Compound & Space group & System & Theory & Remark & Mean radial shift ⟨Δr⟩ of the defect's first neighbours (negative if inward) [angstrom] & Displacement d_max of the most displaced host atom [angstrom] \\
\hline
AuCu2AlS4 & #121 & neutral aluminum vacancy (V_Al), cell size N_atoms = 32 & DFT (r2SCAN) & - & -0.033 & 0.259 \\
TlNiGaF6 & #149 & neutral fluorine vacancy (V_F), cell size N_atoms = 27 & hybrid DFT (HSE06) & - & -0.085 & 0.211 \\
CaLaPdCu & #216 & neutral calcium vacancy (V_Ca), cell size N_atoms = 32 & DFT (r2SCAN) & - & 0.174 & 0.176 \\
B3P2Sb & #156 & neutral boron-on-phosphorus antisite (B_P) (site 4 of 4), cell size N_atoms = 48 & DFT (r2SCAN) & - & -0.145 & 0.173 \\
Ir2HgO6 & #162 & neutral mercury-on-iridium antisite (Hg_Ir), cell size N_atoms = 27 & DFT (r2SCAN) & doubtful & 0.268 & 0.274 \\